Simulation summary

Hf2ZrO6 in #136 / HSE06 / HSE06 Young's modulus 277 GPa / HSE06 shear modulus G 107 GPa / bulk modulus (K) 223 GPa